Computed values

Task: estimate the r2SCAN meta-GGA result for Ce5NiPb3 in P63/mcm.
Answer: plasma frequency 1.30 eV, rms Fermi velocity 1.61 ×10⁵ m/s, resistivity times mean free path 54.4 ×10⁻¹⁶ Ω m², lowest plasma frequency 1.04 eV, highest plasma frequency 1.71 eV and resistivity times mean free path along best axis 32.4 ×10⁻¹⁶ Ω m²

Task: estimate the r2SCAN meta-GGA result for trigonal CaHfWO6 in #163.
Answer: vibrational free energy (50 K) 67 meV/atom, vibrational free energy (100 K) 66 meV/atom, vibrational free energy (200 K) 55 meV/atom, vibrational free energy (298 K) 38 meV/atom, vibrational free energy (600 K) -51 meV/atom and vibrational free energy (1000 K) -223 meV/atom

Q: What does r²SCAN + SOC give for cubic ye'elimite (Ca4Al6O12(SO4)) in I-43m?
A: The valence spin splitting is 0.00 meV and the conduction spin splitting is 0.00 meV.

Q: What does r²SCAN + SOC give for orthorhombic ruthenium disulfide in #58?
A: The valence spin splitting is 0.00 meV, the valence spin splitting coefficient α is 0.00 eV Å, the conduction spin splitting is 0.00 meV and the conduction spin splitting coefficient α is 0.00 eV Å.

Q: What does PBEsol+DMFT give for tetragonal Mg2RuPtCu4 in #139?
A: The largest lasting moment of a d shell in the paramagnet is 0.521 μB, the largest instantaneous moment of a d shell is 1.426 μB and the mass enhancement of the quasiparticles is 1.493.

Q: What does r²SCAN+rVV10 give for MnPt (001)/Ag2ZnSnS4 (001)?
A: The shortest distance across is 2.47 Å and the interface dipole is 0.70 eV.

Task: estimate the HSE06 hybrid DFT result for cubic NiSn2 in #225.
Answer: bulk modulus 95 GPa

Task: estimate the r2SCAN meta-GGA result for rhombohedral CaSc2HfO6 in #146.
Answer: shear modulus 77.2 GPa, Young's modulus 200 GPa, Poisson ratio 0.30, density 5.40 g/cm³, hydrostatic bulk modulus 162 GPa and universal anisotropy index 0.21

Q: What does r²SCAN+U give for orthorhombic Y3MoO7 in #20?
A: The net magnetic moment is 0.09 μB/atom.

Q: What does r2SCAN meta-GGA give for tetragonal La3Y12Sc in #123?
A: The log moment slope with log volume is 0.68 and the hydrostatic bulk modulus is 37.0 GPa.

Q: What does r2SCAN meta-GGA give for tetragonal ScTi4Pt5 in #123?
A: The field gradient Vzz (Sc) is -3.05 ×10²¹ V/m², the field gradient's asymmetry (Sc) is 0.00, the quadrupole coupling size (Sc) is 16.3 MHz and the highest NQR line (Sc) is 3.48 MHz.

Q: What does r2SCAN meta-GGA give for Sr2Ag2AsP in P-6m2?
A: The mean electron effective mass is 0.06 m_e.

Q: What does r²SCAN + SOC give for holes in Ca3ZnON2 in P4/mmm (remark: The undoped crystal's own electrons and holes change the coefficient by 10 μV/K or more up to 10¹⁹ per cm³ at 900 K, and the second set's often at heavier doping and lower temperature too. Those values hang on the gap, and on giving electrons and holes the same relaxation time. r2SCAN usually makes a gap too narrow. HSE06 gives these bands a gap of 1.47 eV)?
A: The Seebeck coefficient at 900 K (doping 1e+18 per cm³) is 165 μV/K, the Seebeck coefficient at 900 K (doping 1e+19 per cm³) is 465 μV/K, the Seebeck coefficient at 900 K (doping 1e+20 per cm³) is 304 μV/K and the Seebeck coefficient at 900 K (doping 1e+21 per cm³) is 119 μV/K.

Q: What does r²SCAN+U give for KTl2NpBr6 in P21/c?
A: The field gradient Vzz (K) is 0.70 ×10²¹ V/m², the field gradient's asymmetry (K) is 0.64, the quadrupole coupling size (K) is 1.02 MHz, the highest NQR line (K) is 0.543 MHz, the field gradient Vzz (Tl) is 5.72 ×10²¹ V/m² and the field gradient's asymmetry (Tl) is 0.43.

Q: What does r2SCAN meta-GGA give for tetragonal Zr2IrGa8 in #123?
A: The bulk modulus is 114 GPa.

Q: What does HSE06+D3(BJ) give for a 2D form of rhombohedral InSb2Se in #160 (2-layer stack) (remark: doubtful)?
A: The work function is 5.31 eV.